Cu2Ta4O11 (C2/c) / r²SCAN with the gap of HSE06, with independent particles / extinction coefficient κ of the film at a wavelength of 633 nm: 0.00 / n_film(633 nm): 2.36